First-principles data

According to DFT (r2SCAN), lithium orthoniobate in P3_121 (remark: the crystal is unstable) has an oxidative decomposition voltage relative to lithium metal of 3.44 V, a lower limit of the electrochemical stability window vs. Li of 1.29 V and an ESW width vs Li of 2.15 V.